DFT results

compound	symmetry	case	method	density of states within about 0.2 eV of the Fermi level [states/eV per atom]
Mo2AsS2	P21/m	(010) surface, 9.5 Å film	r²SCAN+rVV10	0.339